We ran r²SCAN+U on LiZn7Ni7AlO16 (R3m) and found that its cell volume V (hexagonal axes) is 894.7 Å³ and its number of atoms in the cell is 96.
When Hf3ZrC2 (R-3m) is calculated with r²SCAN, the cell volume V (hexagonal axes) is 596.5 Å³ and the number of formula units Z is 6.
We ran PET-OMat-S (machine-learned potential) on LuPt5As (P4/mmm) and found that its cell volume V (7 atoms) is 119.1 Å³.
When Zr2S3Se (Cm) is calculated with vdW-DF-C09 (remark: doubtful), the cell volume V is 220.5 Å³ and the number of formula units Z is 2.
We ran PET-OMAD-S (machine-learned potential) on TiO2 (P3121) and found that its cell volume V (Z = 3) is 176.4 Å³.
When Y3InAs4 (Pm-3m) is calculated with r²SCAN, the cell volume V is 197.0 Å³ and the number of atoms in the cell is 8.
When SrO2 (Cmcm) is calculated with r²SCAN, the cell volume V is 208.5 Å³ and the number of atoms in the cell is 12.
We ran r²SCAN on YRhH3 (Pm-3m) and found that its cell volume V (5 atoms) is 48.50 Å³.
We ran PBEsol on Pd3Al (Pm-3m) and found that its cell volume V is 57.01 Å³ and its number of formula units Z is 1.
When Mg2Sb3AsO12 (Cmm2) is calculated with SCAN, the cell volume V is 384.7 Å³ and the number of formula units Z is 2.
When Si7O13 (P2_1) is calculated with r²SCAN, the cell volume V is 618.4 Å³ and the number of formula units Z is 2.
When K2TlIn (F-43m) is calculated with AM05, the cell volume V is 509.0 Å³, the number of formula units Z is 4 and the volume per atom is 31.81 Å³.
When CuAgCdGeTe4 (I-4) is calculated with r²SCAN+D3(BJ)-ATM+SOC, the cell volume V is 479.6 Å³ and the number of formula units Z is 2.
When AgAuCd2Ga2Te6 (P1) is calculated with PBEsol (remark: doubtful: it relaxed to a cell whose proportions differ from the given one's by over 8%), the cell volume V (Z = 1) is 374.5 Å³ and the volume per atom is 31.21 Å³.
When Ruddlesden-Popper Ba2SnO4 (I4/mmm) is calculated with PET-OMat-S (machine-learned potential), the cell volume V is 239.6 Å³ and the number of formula units Z is 2.
When Pd4Ni2SnGe2 (Pm) is calculated with r²SCAN, the cell volume V (9 atoms) is 132.6 Å³ and the volume per atom is 14.73 Å³.
When Ti33N40 (P4/m) is calculated with OFR2, the cell volume V is 727.8 Å³, the number of formula units Z is 1 and the volume per atom is 9.970 Å³.
When MnCo (Pmma) is calculated with HSE06, the cell volume V (4 atoms) is 39.38 Å³ and the volume per atom is 9.845 Å³.
We ran r²SCAN on MgIr3Al2 (P4/mmm) and found that its cell volume V (6 atoms) is 82.74 Å³.
We ran MACE-MPA-0 (machine-learned potential) on ScTl2InCl6 (R3) and found that its cell volume V (hexagonal axes, 30 atoms) is 1020 Å³.
When YCdIn (P-3m1) is calculated with r²SCAN, the cell volume V (6 atoms) is 151.3 Å³.
We ran r²SCAN on LiBeH3 (R-3) and found that its cell volume V (hexagonal axes, 90 atoms) is 770.4 Å³.
We ran LDA on IrO2 (P42/mnm) and found that its cell volume V (Z = 2) is 61.64 Å³.
When Pb2CuZnO4 (P4/mmm) is calculated with LDA, the cell volume V is 120.3 Å³ and the number of formula units Z is 1.